When ordered ZnS₀.₇₅Te₀.₂₅ (space group Cm, monoclinic) is calculated with DFT-LDA, the cell volume is 337.0 Å³, the number of atoms in the cell is 16 and the volume per atom is 21.06 Å³.

We ran PET-OMat-S (machine-learned potential) on CoMnRuV (space group F4̄3m, cubic) and found that its unit-cell volume is 203.4 Å³ and its number of formula units Z is 4.

We ran r²SCAN on Hf3ZrSi2 (space group Fmm2) and found that its cell volume is 450.0 Å³ and its number of atoms in the cell is 24.

When Ni₁₅Sn₄Zn (space group P4/mmm, tetragonal) is calculated with r²SCAN, the unit cell volume (20 atoms) is 245.0 Å³.

When TiAl₃ (titanium trialuminide) (space group P1̄, triclinic) is calculated with GGA-PBEsol, the unit cell volume is 62.27 Å³ and the number of atoms in the cell is 4.

We ran r²SCAN+D3 on NaInO2 (space group R-3m) and found that its unit cell volume (hexagonal axes, 12 atoms) is 146.3 Å³.

When F₁₁Mn₂Tl₇ (space group Pmm2, orthorhombic) is calculated with r²SCAN+U, the unit cell volume (Z = 2) is 736.0 Å³.

When CdCl₂O₂Pb₂ (space group C2/m, monoclinic) is calculated with rVV10, the volume of the conventional unit cell is 309.9 Å³ and the number of atoms in the cell is 14.

We ran r²SCAN on CdMgSSe (space group Pmm2, orthorhombic) and found that its volume of the conventional unit cell is 102.8 Å³ and its number of formula units Z is 1.

When Al₃BP₃Sb (space group Pmm2, orthorhombic) is calculated with r²SCAN+D3(BJ), the cell volume (16 atoms) is 317.3 Å³.

We ran HSE on Li₂BaSiO₄ (lithium barium orthosilicate) (space group I4̄2m, tetragonal) and found that its cell volume V (16 atoms) is 197.0 Å³.

We ran MS0 on GeMoSi (space group Cmmm, orthorhombic) and found that its conventional cell volume (12 atoms) is 169.3 Å³ and its volume per atom is 14.11 Å³.

When C₂₂H₂₄CuN₄O₄ (space group P1̄, triclinic) is calculated with r²SCAN+rVV10, the volume of the conventional unit cell is 497.8 Å³ and the number of formula units Z is 1.

When Sn4PbHgSe6 (space group C2/m) is calculated with r²SCAN, the cell volume is 648.1 Å³ and the number of formula units Z is 2.

When AsGa₃Sb₂ (space group P3m1, trigonal) is calculated with PET-OMAD-S (machine-learned potential), the cell volume (Z = 1) is 159.3 Å³.

When BiLaO₄ (space group C2/c, monoclinic) is calculated with r²SCAN, the conventional cell volume (24 atoms) is 349.0 Å³.

We ran r²SCAN on Cu₆GeIn (space group P4/mmm, tetragonal) and found that its cell volume is 104.6 Å³, its number of atoms in the cell is 8 and its volume per atom is 13.08 Å³.

We ran GGA-PBEsol on CoGe₂ (cobalt digermanide) (space group P4₂/mnm, tetragonal) and found that its volume of the conventional unit cell (6 atoms) is 97.71 Å³ and its volume per atom is 16.28 Å³.

We ran r²SCAN on LiBO₂ (lithium metaborate) (space group Pna2₁, orthorhombic) and found that its volume of the unit cell is 149.9 Å³, its number of formula units Z is 4 and its volume per atom is 9.370 Å³.

We ran GGA-PBEsol on Ag₃NiPt₃Sn (space group Amm2, orthorhombic) and found that its volume of the unit cell is 249.9 Å³, its number of formula units Z is 2 and its volume per atom is 15.62 Å³.

When MgNiSi (space group Pnma, orthorhombic) is calculated with r²SCAN, the cell volume is 168.7 Å³ and the number of atoms in the cell is 12.

We ran GGA-PBE on Ag₂LiMg (space group P4/mmm, tetragonal) and found that its conventional cell volume is 69.88 Å³ and its number of atoms in the cell is 4.

When CrFeSTe (space group P3m1) is calculated with SevenNet-l3i5 (machine-learned potential) (remark: doubtful: it relaxed to a cell whose proportions differ from the given one's by over 8%), the conventional cell volume (Z = 1) is 63.34 Å³.

When Mg₆W (space group Fm3̄m, cubic) is calculated with HSE, the cell volume V is 606.9 Å³ and the number of atoms in the cell is 28.

We ran r²SCAN on Ba2Pd4ZnAs3 (space group P-4m2) and found that its unit cell volume (10 atoms) is 209.0 Å³.

When CaMgO₂ (calcium magnesium oxide) (space group P4/mmm, tetragonal) is calculated with GGA-PBEsol, the conventional cell volume is 47.06 Å³ and the number of atoms in the cell is 4.

When Nb₂Te (space group P4/nmm, tetragonal) is calculated with r²SCAN+D4, the unit-cell volume (6 atoms) is 130.8 Å³ and the volume per atom is 21.80 Å³.

When CPb₂Si (space group P6̄m2, hexagonal) is calculated with r²SCAN+rVV10, the unit cell volume is 110.6 Å³, the number of formula units Z is 1 and the volume per atom is 27.65 Å³.

When CuFO (space group C2/m, monoclinic) is calculated with r²SCAN (remark: doubtful), the volume of the conventional unit cell is 143.3 Å³, the number of atoms in the cell is 12 and the volume per atom is 11.94 Å³.

We ran GGA-PBEsol on In3Ga3As4Sb2 (space group P3m1) and found that its unit cell volume (Z = 1) is 329.1 Å³.

When matlockite-type CaFI (space group P4/nmm, tetragonal) is calculated with r²SCAN+rVV10, the unit-cell volume is 143.2 Å³ and the number of atoms in the cell is 6.

When C₄H₈N₂O₂Se (space group P1̄, triclinic) is calculated with HSE06+D3, the cell volume is 336.2 Å³ and the number of atoms in the cell is 34.